{"compound": "Al2GeTe4", "space_group": "R-3m, no. 166", "method": "HSE06+D3", "conventional cell volume (hexagonal axes, 21 atoms) [Å³]": 620.3}
{"compound": "MnFeP2", "space_group": "Cc", "method": "PET-OMat-S (machine-learned potential)", "conventional cell volume [Å³]": 372.9, "number of atoms in the cell": 32}
{"compound": "Hf6CoIn", "space_group": "P4mm, no. 99", "method": "DFT-r2SCAN", "conventional cell volume (8 atoms) [Å³]": 165.2, "volume per atom [Å³]": 20.65}
{"compound": "MnP-type NiGe", "method": "DFT (LDA)", "conventional cell volume (8 atoms) [Å³]": 101.8}
{"compound": "CH5NO2", "space_group": "Pc, no. 7", "method": "HSE06+D3", "remark": "doubtful: two programs disagree under rVV10", "conventional cell volume (Z = 2) [Å³]": 155.2}
{"compound": "BaAu2Si", "space_group": "Pmmn, no. 59", "method": "optB88-vdW", "conventional cell volume [Å³]": 202.3, "number of formula units Z": 2}
{"compound": "lacunar spinel AlV4S8", "space_group": "F-43m, no. 216", "method": "vdW-DF3-opt2", "conventional cell volume (52 atoms) [Å³]": 877.2}
{"compound": "α-PbO", "space_group": "P4/nmm, no. 129", "method": "optB86b-vdW", "conventional cell volume [Å³]": 81.36, "number of atoms in the cell": 4}
{"compound": "ordered In0.5Ga0.5N", "space_group": "P3m1, no. 156", "method": "GFN1-xTB (tight binding)", "conventional cell volume [Å³]": 59.92, "number of atoms in the cell": 4}
{"compound": "Au2ZnSnSe4", "space_group": "I-42m, no. 121", "method": "MACE-MPA-0 (machine-learned potential)", "conventional cell volume (Z = 2) [Å³]": 431.5}
{"compound": "Sc2O2ICl", "space_group": "P4mm, no. 99", "method": "r²SCAN+D4", "conventional cell volume [Å³]": 112.0, "number of formula units Z": 1}
{"compound": "TaGaB4", "space_group": "Pmmm", "method": "MACE-MPA-0 (machine-learned potential)", "remark": "doubtful: it relaxed to a cell whose proportions differ from the given one's by over 8%", "conventional cell volume [Å³]": 56.46, "number of atoms in the cell": 6}
{"compound": "ordered Ge0.5Si0.5O2", "space_group": "C2/c, no. 15", "method": "HSEsol", "conventional cell volume (48 atoms) [Å³]": 579.8}
{"compound": "BaSrZr2O6", "space_group": "Amm2", "method": "SCAN", "conventional cell volume [Å³]": 290.5, "number of atoms in the cell": 20, "volume per atom [Å³]": 14.53}
{"compound": "W2Ga5", "space_group": "P4/mbm", "method": "r²SCAN+rVV10", "conventional cell volume (Z = 2) [Å³]": 220.8}
{"compound": "Sn2Si3Ge5", "space_group": "I-4m2, no. 119", "method": "GFN1-xTB (tight binding)", "conventional cell volume [Å³]": 496.4, "number of formula units Z": 2, "volume per atom [Å³]": 24.82}